Computed values

Crystal, Symmetry, Theory, Result
TiTa5C6, P-3m1, rSCAN, volume of the unit cell (Z = 1) 131.2 Å³
CGeSi2, "Fmm2, No. 42", LDA, volume of the unit cell 252.3 Å³; number of atoms in the cell 16
Mg10Ni3Pd, "P63/mmc, No. 194", PBE, volume of the unit cell 507.6 Å³; number of formula units Z 2
V13W3, "Amm2, No. 38", r²SCAN, volume of the unit cell (Z = 2) 440.3 Å³
Mg4O5Zn, "I4/m, No. 87", r²SCAN, volume of the unit cell 186.8 Å³; number of formula units Z 2
AlBNSb, "P3m1, No. 156", rev-vdW-DF2, volume of the unit cell 63.62 Å³; number of atoms in the cell 4
Mg4MnO5, "I4/m, No. 87", r²SCAN, volume of the unit cell 193.0 Å³; number of atoms in the cell 20
BaGa3LaO7, "Cmm2, No. 35", r²SCAN, volume of the unit cell (48 atoms) 722.9 Å³; volume per atom 15.06 Å³
Mg3Y, "Pm-3m, No. 221", HSE06, volume of the unit cell 102.2 Å³; number of atoms in the cell 4
Heusler Co2GeMn, -, B3LYP, volume of the unit cell (Z = 4) 192.8 Å³
Ba3MnSb2O6, P-3m1, PBEsol, volume of the unit cell 200.4 Å³; number of formula units Z 1
In2Si2Sn3, "P1, No. 1", r²SCAN, volume of the unit cell (77 atoms) 2223 Å³
Al2Bi3GaH3Rb3, "R3, No. 146", r²SCAN, "volume of the unit cell (hexagonal axes, Z = 3) 1011 Å³"
Ca2SiSr, "P4/mmm, No. 123", OFR2, volume of the unit cell (4 atoms) 134.5 Å³; volume per atom 33.62 Å³
BaPd6In6, Immm, r²SCAN, volume of the unit cell 516.1 Å³; number of formula units Z 2
NbRbSe3, "Amm2, No. 38", SevenNet-l3i5 (machine-learned potential), volume of the unit cell 286.2 Å³; number of formula units Z 2
Cl6In2KY, "R3, No. 146", HSE06, "volume of the unit cell (hexagonal axes, Z = 3) 1025 Å³"
Au3Bi2CsK2, "R-3m, No. 166", r²SCAN, volume of the unit cell (hexagonal axes) 797.5 Å³; number of formula units Z 3; volume per atom 33.23 Å³
Ge2Pt2Sr3, "Immm, No. 71", r²SCAN, volume of the unit cell (14 atoms) 371.3 Å³
NiO3Sn, "R-3, No. 148", rigid-ion Morse (force field), volume of the unit cell (hexagonal axes) 337.7 Å³; number of formula units Z 6
Li3LaN2, Pmc21, r²SCAN, volume of the unit cell (Z = 2) 139.8 Å³
Cs, "Im-3m, No. 229", vdW-DF3-opt2, volume of the unit cell 209.1 Å³; number of atoms in the cell 2
GaN2Sc, "C2, No. 5", PBE, volume of the unit cell 257.7 Å³; number of formula units Z 6
AlC2TaTi2, "P63/mmc, No. 194", PET-OMat-S (machine-learned potential), volume of the unit cell 157.3 Å³; number of atoms in the cell 12; volume per atom 13.11 Å³